Simulation summary

- NiMgLa₂O₆ [#148]: r²SCAN+U rms displacement along one axis at 0 K (La) 0.033 Å, rms displacement along one axis at 0 K (Mg) 0.046 Å, rms displacement along one axis at 0 K (Ni) 0.032 Å, rms displacement along one axis at 0 K (O) 0.058 Å